Cs2RuO4 (Pnma) was studied in HSE, where its HSE06 band gap reduction on ferromagnetic spin alignment equals 0.18 eV and its HSE06 band gap in the ferromagnetic state equals 2.50 eV.

K3LiNiO4 (C2/c) was studied in r2SCAN+U shifted to the HSE06 gap, where its theoretical optical absorption onset relative to Eg equals 0.03 eV, its energy at which direct absorption first reaches 10 per micrometre equals 1.57 eV, its direct contribution to the absorption coefficient at 589 nm equals 29 per μm and its maximum theoretical PV efficiency for a 0.5-micrometer-thick absorber (direct absorption only) equals 27.9 %.

Within HISS, Sr2IrAuIn4 (Amm2) is found to have a theoretical E_gap of 0.00 eV.

Within r²SCAN, AcC2 (I4/mmm) is found to have a CIE 1976 lightness of 92, a CIELAB a* (+ red, − green) of -8, a CIE b* of 34 and a C* (CIELAB color) of 35.

Se_P in HgP2 (Pna2_1) (4a (0.01, 0.73, 0.15), allowed μi giving the lowest defect ΔHf) was studied in r2SCAN with HSE06 band edges, where its formation energy with the Fermi level at midgap equals 0.90 eV.

Within r²SCAN, CdZn6Se7 (R3m) (-0.75% equibiaxial strain in (0001)) is found to have a hole conductivity effective mass (directional harmonic mean) of 0.445 mₑ, a strain energy per atom of 1.028 meV atom⁻¹ and an average in-plane stress (tensile positive) of -0.941 GPa.

Cu2InGaTe4 (I-4) (+2.25% equibiaxial strain in (110)) was studied in GGA-PBEsol, where its lowest optical-branch frequency at the BZ center (negative for an imaginary mode) equals 53.71 cm⁻¹.

Within r2SCAN+rVV10 shifted to the HSE06 gap, AgZnGaSe3 (Cm) is found to have a refractive index extrapolated to infinite wavelength of 2.64, an ε∞ of 6.98, a n at 589 nm of 2.85, a static electronic birefringence of 0.044, a birefringence at a wavelength of 589 nm of 0.307 and an energy at which direct absorption first reaches 1 per micrometre of 1.32 eV.

Cu2ZrSe2S (C2/m) was studied in r²SCAN, where its energy offset between the first and second valence bands equals 0.08 eV.

Within r²SCAN, Pt3In2Ge (Cmcm) is found to have a plasma frequency ωp of 5.50 eV, a vF,rms of 8.31 ×10⁵ m/s, a product of resistivity and mean free path of 14.5 ×10⁻¹⁶ Ω m², a smallest principal plasma frequency of 4.65 eV, a largest principal plasma frequency of 6.28 eV and a resistivity–mean free path product along the best axis of 11.0 ×10⁻¹⁶ Ω m².

LiSiON (Pca2_1) (temperature: 300 K) was studied in r²SCAN, where its median mean free path of heat-carrying phonons equals 73 nm, its median group velocity of heat-carrying phonons equals 5.1 km s⁻¹ and its median τph (heat carriers) equals 12 ps.

γ-Bi2WO6 was studied in r2SCAN shifted to the HSE06 gap, where its refractive index extrapolated to infinite wavelength equals 2.34, its ε∞ equals 5.48, its n at 589 nm equals 2.43, its static electronic birefringence equals 0.051, its birefringence at a wavelength of 589 nm equals 0.063 and its Abbe value equals 22.

Within HSE, MgSc2SiSe6 (R-3) is found to have a theoretical Eg^dir of 1.359 eV.

Within HSE, Ba2SrLa3Ca6 (I4mm) (+1.5% equibiaxial strain in (110)) is found to have a mean atomic volume of 47.8 A^3/atom.

Cs3PbMn2Br9 (P-3m1) was studied in r2SCAN+U+rVV10 shifted to the HSE06 gap, where its n⊥c (λ = 589 nm) equals 2.00 and its refractive index along the c axis at 589 nm equals 2.01.

Within r2SCAN+rVV10, Co(0001) on SrHfO3(001) (orthorhombic perovskite structure) is found to have an interfacial separation of 1.83 Å.

CB electrons in NaCl-type SnSe was studied in r2SCAN+SOC (remark: The undoped crystal's own electrons and holes change the coefficient by 10 μV/K or more up to 10¹⁸ per cm³ at 300 K, up to 10¹⁹ at 600 K and up to 10²⁰ at 900 K, and the second set's often at heavier doping and lower temperature too. Those values hang on the gap, and on giving electrons and holes the same relaxation time. r2SCAN usually makes a gap too narrow. HSE06 gives these bands a gap of 0.20 eV), where its maximum S²σ/τ at 900 K for abs(S) ≥ 100 μV/K equals 91 ×10¹⁰ W/(m K² s).

ScAsSe (I4/mmm) was studied in HSE, where its lowest optical-branch frequency at the BZ center (negative for an imaginary mode) equals -306.4 cm⁻¹.

the Cu2GaTe3(130) surface (Imm2) was studied in r2SCAN+rVV10, where its surface energy γ equals 0.57 J m-2.

TlFeBr5 (P-1) was studied in HSE, where its maximum absolute local magnetic moment on Fe (atomic-sphere integration) equals 3.91 μ_B and its maximum absolute local magnetic moment on Br (atomic-sphere integration) equals 0.15 μ_B.

Within the study of adsorption in HSE06+D4 (starting from r2SCAN+rVV10's structures), the B1 PbSe(110) surface is found to have an E_ads(O) from HSE06+D4 of 2.14 eV, an E_ads(S) from HSE06+D4 of 0.81 eV and a ΔE_O* − ΔE_S* at the HSE06-D4 level of 1.332 eV.

V_Co in CoSbS3 (Pnma) was studied in r2SCAN with HSE06 band edges (remark: further charges may be stable), where its (0/+2) thermodynamic transition level above the valence band edge equals 0.16 eV, its (0/+2) thermodynamic transition level below the conduction band edge equals 0.90 eV, its (−1/0) thermodynamic transition level above the valence band edge equals 0.36 eV, its (−1/0) thermodynamic transition level below the conduction band edge equals 0.70 eV, its (−3/−1) thermodynamic transition level above the valence band edge equals 0.66 eV and its (−3/−1) thermodynamic transition level below the conduction band edge equals 0.40 eV.

Within r²SCAN, KLiZn2O3 (P4_2/mnm) is found to have a convex hull distance ΔE_hull of 0.0 meV atom⁻¹, a cohesive energy (E_coh) of 3.68 eV atom⁻¹ and a theoretical density of 4.28 g/cm³.

Within r2SCAN+rVV10, non-crystalline silicon lanthanum strontium oxide (Si0.71La0.19Sr0.1O1.805) (remark: a learned potential made the glass; this method failed its lab check; its conductivities tend to be low) is found to have an Allen–Feldman κ at 100 K of 0.362 W/(m K), an Allen–Feldman κ at 150 K of 0.485 W/(m K), an Allen–Feldman κ at 200 K of 0.571 W/(m K), an Allen–Feldman κ at 250 K of 0.634 W/(m K), an Allen–Feldman κ at 400 K of 0.746 W/(m K) and an Allen–Feldman κ at 500 K of 0.786 W/(m K).

Within r2SCAN+rVV10 with HSE06 band edges, phosphorene/ZrNCl bilayer (remark: this method failed a lab check: barrier for holes) is found to have a band offset VBM(ZrNCl) − VBM(phosphorene) of -2.01 eV.

I_i in RbMgAsI6 (P312) was studied in r2SCAN+rVV10 with HSE06 band edges, where its (0/+1) thermodynamic transition level above the valence band edge equals 1.64 eV, its (0/+1) thermodynamic transition level below the conduction band edge equals 1.57 eV, its (−1/0) thermodynamic transition level above the valence band edge equals 1.68 eV and its (−1/0) thermodynamic transition level below the conduction band edge equals 1.54 eV.

the UTe4Br5(011) surface (P-1) (Te termination above Te, Te (out of Te2Br), Te, Te, TeBr (out of Te2Br), TeBr, Te and 2 Br) was studied in r2SCAN+rVV10, where its displacement of surface tellurium atoms away from the middle of the slab equals -0.25 Å.

InWN3 (R-3m) was studied in r²SCAN, where its modulus of rigidity equals 30 GPa and its Young's modulus equals 82 GPa.

Within r²SCAN, Zr2RuPd (P4/mmm) is found to have a theoretical E_gap of 0.00 eV.

Hole-type charge carriers in 1T-HfSe2 was studied in HSE06+SOC, where its S (300 K, doping 1e+18 cm⁻³) equals 439 μV/K, its S (300 K, doping 1e+19 cm⁻³) equals 255 μV/K, its S (300 K, doping 1e+20 cm⁻³) equals 111 μV/K and its S (300 K, doping 1e+21 cm⁻³) equals 28 μV/K.

Within r2SCAN+rVV10, the Cs4AgCdSnSb(110) surface (Cm) is found to have a surface energy γ of 0.34 J m-2.

non-crystalline (Ge0.61Ti0.39)O2 was studied in r2SCAN+rVV10 (remark: a learned potential made the glass; this method failed its lab check; its conductivities tend to be low), where its thermal conductivity at room temperature from Allen-Feldman theory equals 0.739 W/(m K) and its coefficient of thermal diffusivity at room temperature equals 0.354 mm²/s.